According to DFT (r2SCAN), TaVSi2P2 [P4mm] has a unit cell volume (6 atoms) of 84.96 Å³ and a volume per atom of 14.16 Å³. According to BEEF-vdW, ZrRuNiZn [F-43m] has a unit cell volume (Z = 4) of 242.8 Å³. At the DFT (PBEsol) level, Ti3Pt2PdCu2Al [Amm2] shows a unit cell volume of 258.4 Å³, a number of formula units Z of 2 and a volume per atom of 14.35 Å³. At the DFT (r2SCAN) level, Y2AuSi3 [Fmmm] shows a unit cell volume (48 atoms) of 951.4 Å³ and a volume per atom of 19.82 Å³. According to rev-vdW-DF2, rocksalt SiC has a unit cell volume of 66.68 Å³ and a number of atoms in the cell of 8. According to rev-vdW-DF2, MoReS2Te2 [P-6m2] has a unit cell volume (6 atoms) of 129.7 Å³. According to DFT (r2SCAN), LiThSi [I4/mmm] has a unit cell volume of 274.8 Å³, a number of formula units Z of 4 and a volume per atom of 22.90 Å³. At the DFT (r2SCAN) level, Ba4Mg3Ge20 [Pm-3n] shows a unit cell volume of 1320 Å³ and a number of formula units Z of 2. At the hybrid DFT (HSE06) level, YLuInSc3Pd6 [Imm2] shows a unit cell volume of 452.7 Å³ and a number of atoms in the cell of 24. According to PET-OMat-S (machine-learned potential), RbKCa2P2 [P4mm] has a unit cell volume (6 atoms) of 195.7 Å³ and a volume per atom of 32.61 Å³. At the SevenNet-l3i5 (machine-learned potential) level, CaTaNO2 [P4mm] shows a unit cell volume of 67.74 Å³ and a number of atoms in the cell of 5. According to DFT (r2SCAN), TiCrSn2O8 [Immm] has a unit cell volume of 264.5 Å³, a number of atoms in the cell of 24 and a volume per atom of 11.02 Å³.